r2SCAN+rVV10 run on YNpBr6 in C2 finished: hole mass mh along the layers = 22 m0, hole density-of-states effective mass = 7.4 m0, effective density of states for holes at T = 300 K = 5e+20 per cm³, VB1–VB2 splitting in the spin channel of the VBM = 0.08 eV, energy distance to the opposite-spin VBM = 1.96 eV
r2SCAN+rVV10 run on BiCu₃O₂(SeO₃)₂I in Pmmn, #59 finished: hole mass mh along the layers = 1.1 m0, hole density-of-states effective mass = 3.9 m0, effective density of states for holes at T = 300 K = 2e+20 per cm³, VB1–VB2 splitting in the spin channel of the VBM = 0.00 eV, energy distance to the opposite-spin VBM = 0.10 eV